Simulation summary

NiAs-type AlAs (P63/mmc) | DFT-r2SCAN | unit-cell volume (4 atoms): 72.28 Å³
Ga2S3 (Imm2, orthorhombic) | r2SCAN+rVV10 | cell volume: 213.9 Å³ | number of formula units Z: 2
Pt2Cu2TeS3 (I4/mmm, tetragonal) | DFT-PBEsol | volume of the unit cell (16 atoms): 259.6 Å³
WIr3 (Pm-3m, cubic) | DFT-r2SCAN | unit-cell volume (4 atoms): 57.94 Å³